r2SCAN+rVV10 gives SiSe2(010) [Ibam]/Ga2O3(100) [C2/m] an ideal work of separation of 0.292 J/m², a closest atomic contact across the interface of 3.02 Å and an interfacial dipole of -0.533 eV.
r2SCAN+rVV10 gives MnSnS3 in Pnma a calculated electronic band gap of 0.00 eV.
r2SCAN+rVV10 shifted to the HSE06 gap gives triclinic C16H12N2S3 in P-1 an absorption threshold for vertical transitions at α = 1 μm⁻¹ of 4.28 eV, a calculated energy difference ΔE (absorption onset minus band gap) of 0.09 eV, an absorption threshold for vertical transitions at α = 10 μm⁻¹ of 4.52 eV, a direct contribution to the absorption coefficient at 589 nm of 0.00 per μm and a maximum theoretical PV efficiency for a 0.5-micrometer-thick absorber (direct absorption only) of 0.0 %.
r2SCAN+rVV10 gives monoclinic PaCs2Br2Cl4 in C2/m a cell volume per atom of 33.8 Å³ per atom.